{"formula": "FeMn3N6Ta2", "sg": "P2_1, monoclinic", "xc": "DFT-r2SCAN", "unit cell volume (Z = 2) [Å³]": 305.8}
{"formula": "GeNa2O4Zn", "sg": "Pc, monoclinic", "xc": "DFT-HSE06", "cell volume (Z = 2) [Å³]": 214.2, "volume per atom [Å³]": 13.39}
{"formula": "MoO6Sr3", "sg": "R-3, rhombohedral", "xc": "DFT-r2SCAN", "unit-cell volume (hexagonal axes) [Å³]": 445.8, "number of atoms in the cell": 30}
{"formula": "Co2SiO4", "sg": "Pnma", "xc": "r2SCAN+U", "volume of the unit cell (28 atoms) [Å³]": 296.2, "volume per atom [Å³]": 10.58}
{"formula": "Sc4Mo4B3C3", "sg": "P-1", "xc": "PET-OMAD-S (machine-learned potential)", "unit cell volume [Å³]": 185.1, "number of formula units Z": 1, "volume per atom [Å³]": 13.22}
{"formula": "Pt3Ta4", "sg": "P6/mmm, hexagonal", "xc": "TPSS", "unit cell volume (7 atoms) [Å³]": 117.5}
{"formula": "As4Sn3", "sg": "P6_3/m, hexagonal", "xc": "DFT-PBE", "unit-cell volume [Å³]": 471.4, "number of formula units Z": 2}
{"formula": "Cu2NbO6V", "sg": "R3, rhombohedral", "xc": "DFT-PBEsol", "volume of the unit cell (hexagonal axes, Z = 3) [Å³]": 311.7}